When a hydrogen interstitial defect in Mg2NbN3 (C2/c) (growth conditions most conducive to defect formation) is calculated with r2SCAN with HSE06 band edges, the formation energy at the VBM for charge state +1 is -0.04 eV and the formation energy at the VBM for charge state -1 is 3.85 eV.
We ran PBEsol on a neutral barium vacancy defect in monoclinic Ba2CoSi2O7 (24 atoms per supercell) and found that its total magnetic moment per cell is 8 μ_B and its largest single-site spin moment (m_max) is 2.791 μ_B.